DFT results

CdInScSe3 (space group Cmcm) by DFT-r2SCAN (remark: doubtful: this method may have relaxed the cell to another structure than the given one) -> calculated bandgap energy 1.40 eV
Ba2S4Ti (space group Pnma), H at an interstitial site by r2SCAN+rVV10 with HSE06 band edges -> E(+/-) - E_VBM 1.96 eV, E_CBM - E(+/-) 1.00 eV
MgSnBi2 (space group I-42d) by r2SCAN+rVV10 -> % change in a per 1% change in cell volume 0.34, linear strain along c (%) per 1% increase in volume 0.31
B2CuF8 (space group C2/m) by r2SCAN+U+rVV10 -> B–F nearest-neighbor distance 1.34 Å, Cu–F nearest-neighbor distance 1.89 Å